First-principles data

Q: What does r2SCAN meta-GGA give for ScPt7Si2 (space group I4/mmm) (remark: metallic, and in good metals electrons carry most of the heat)?
A: The ratio of bulk to shear moduli (K/G) is 2.74, the longitudinal sound velocity is 4.61 km s⁻¹, the shear-wave speed c_s is 2.28 km s⁻¹, the Debye sound velocity v_D is 2.56 km s⁻¹, the Θ_D is 306 K and the κ_min is 0.82 W/m-K.

Q: What does r2SCAN meta-GGA give for HfTi4N6 (space group Cmcm) (remark: metallic, and in good metals electrons carry most of the heat)?
A: The ratio of bulk to shear moduli (K/G) is 1.58, the longitudinal sound velocity is 8.50 km s⁻¹, the shear-wave speed c_s is 4.98 km s⁻¹, the Debye sound velocity v_D is 5.52 km s⁻¹, the Θ_D is 762 K and the κ_min is 2.2 W/m-K.